crystal  symmetry  method  remark  formation energy per atom [eV/atom]
BiTl2P2S7  C2/c  r2SCAN meta-GGA  -  -0.5
Pd2Se3  R-3m  r2SCAN meta-GGA  doubtful: it includes the strain energy of another functional's geometry  -0.3
RuZr4  I4/m  r2SCAN meta-GGA  -  -0.3
HgCu2O4  I41/amd  r2SCAN meta-GGA  -  -0.5
Pt5SSe4Te5  P3m1  HSE06+D3(BJ)  doubtful: it includes the strain energy of another functional's geometry  -0.4
ordered TiReS3.5Te0.5  Pm  r²SCAN+D3(BJ)  -  -1.0
half-Heusler SnNiHf  -  PET-OMATPES (a learned potential that was trained on r²SCAN), at its own relaxed structure and not DFT's  -  -0.7
AgCuRe2O8  C2/m  r²SCAN+rVV10  -  -1.4
Fe8CoCd3O16  P-4m2  r²SCAN+U  -  -1.6
PbCdAg2O4  P2/m  BEEF-vdW  -  -0.6
GeIn2S2Te2  R3m  r²SCAN+rVV10  -  -0.4
ordered Ba0.5Ca0.5Pd2Sn  P-6m2  r2SCAN meta-GGA  -  -0.7
Pd3Sc2Si4  Cmce  r2SCAN meta-GGA  -  -0.8
BaHfS3  R-3  r2SCAN meta-GGA  -  -2.1
MnCdGeO4  Pnma  r²SCAN+U+rVV10  -  -1.8
rhombohedral Bi  -  r²SCAN+rVV10  -  0.0
Mg4BiSbAs2O12  Amm2  MACE-MPA-0 (machine-learned potential)  -  -2.1
CrCoAs  Pnma  r2SCAN meta-GGA  -  -0.2
Ga4Pt3Sr  P4/mmm  r2SCAN meta-GGA  -  -0.8
ordered W1.5Mo1.5ReSi8  Pmmm  r2SCAN meta-GGA  -  -0.4
GaFrH4  P42/nmc  r2SCAN meta-GGA  -  -0.2
AgGaCr2O8·2H2O  P-1  r2SCAN meta-GGA  -  -1.5
ordered Mg0.75Zn0.25Pt  I4/mmm  r2SCAN meta-GGA  -  -0.8
Ir6Ca2B  Fm-3m  r2SCAN meta-GGA  -  -0.3
matlockite-type PbBrF  -  r²SCAN0  -  -1.9
MoLi2NaO4  P-421m  LAK  doubtful: it includes the strain energy of another functional's geometry  -1.8
InCo4Se8  F-43m  r2SCAN meta-GGA  -  -0.4
MnGe3SSe3  Cm  BLYP  not the ground state; doubtful: it includes the strain energy of another functional's geometry  -0.2
Y5Zn  P4/mmm  HSE06 hybrid DFT  doubtful: it includes the strain energy of another functional's geometry  -0.1
FeTiNb  Imma  rMS-RPBEl  doubtful: it relaxed to a cell whose proportions differ from the given one's by over 8%  -0.1
NiLaSiN  P4/nmm  r²SCAN+rVV10  -  -1.2
TiBaF6  R-3m  SevenNet-0 (machine-learned potential)  -  -3.6